DFT results

When holes in CuAu-ordered CuAlSe2 [P-4m2] is calculated with HSE06 + spin-orbit coupling, the highest power factor normalised by the relaxation time at 300 K is 9.7 ×10¹⁰ W/(m K² s), the highest power factor normalised by the relaxation time at 600 K is 30 ×10¹⁰ W/(m K² s) and the highest power factor normalised by the relaxation time at 900 K is 56 ×10¹⁰ W/(m K² s).
When CaAgLiBr4 [Imma] is calculated with r2SCAN meta-GGA, the bandgap (r2SCAN, SOC not included) is 3.52 eV.
We ran PBEsol+D3(BJ) on AgGa4AlSe8 [P-42m] and found that its hole eff. mass (directional harmonic avg.) is 0.839 m₀.
When η-Sn4Au [Ccce] (+0.8% (001) biaxial strain) is calculated with r2SCAN meta-GGA, the density of electronic states g(E) within roughly 0.2 eV on either side of the Fermi level is 0.415 states/eV per atom, the ΔE vs. the undeformed cell is 1.183 meV/atom and the average in-plane stress (tensile positive) is 0.756 GPa.
When AuAgBa2Sb2 [Pc] is calculated with MS-PBEl, the theoretical bandgap is 0.00 eV.
When Cs2UCl6 [P-3m1] is calculated with DFT (PBEsol), the largest atomic spin magnetic moment is 1.842 Bohr magnetons.
We ran r²SCAN+U on Ni2Ba3O5 [C2] and found that its atomic volume is 17.6 Å³ per atom.
We ran r²SCAN + spin-orbit coupling on Sn3Mg5K2 [I4/mmm] (remark: The undoped crystal's own electrons and holes change the coefficient by 10 μV/K or more up to 10²¹ per cm³ at 300 K, up to 10²¹ at 600 K and up to 10²¹ at 900 K, and the second set's often at heavier doping and lower temperature too. Those values, of which some even have their sign reversed, hang on the overlap, and on giving electrons and holes the same relaxation time. r2SCAN can close a real gap. HSE06 gives these bands no gap) and found that its intrinsic σ/τ along the a axis at 300 K is 36 ×10¹⁸ per Ω m s, its intrinsic σ/τ along the a axis at 600 K is 49 ×10¹⁸ per Ω m s, its intrinsic σ/τ along the a axis at 900 K is 64 ×10¹⁸ per Ω m s, its σ_cc/τ at zero doping and T = 300 K is 1.9 ×10¹⁸ per Ω m s, its σ_cc/τ at zero doping and T = 600 K is 2.0 ×10¹⁸ per Ω m s and its σ_cc/τ at zero doping and T = 900 K is 2.4 ×10¹⁸ per Ω m s.
When Ga6IrLa [P4/mmm] is calculated with r2SCAN meta-GGA, the interband contribution to ε_2 at 3 eV is 16 and the interband contribution to ε_2 at 5 eV is 9.7.
When a two-dimensional structure of NbS3-I (2-layer stack) is calculated with rev-vdW-DF2, the CBM depth below vacuum is 4.79 eV.
When MgCrPt4 [P4/mmm] is calculated with r2SCAN meta-GGA (remark: the magnetic order is undecided), the magnetic moment is 0.00 μB/atom.
We ran r2SCAN meta-GGA on Mo2NbTa [P4/mmm] and found that its main component V_zz of the EFG tensor at Ta is -1.45 ×10²¹ V/m², its EFG asymmetry (Ta) is 0.00, its Ta NQCC (absolute value) is 111 MHz, its highest Ta NQR frequency is 23.8 MHz, its main component V_zz of the EFG tensor at Nb is 0.58 ×10²¹ V/m² and its EFG asymmetry (Nb) is 0.00.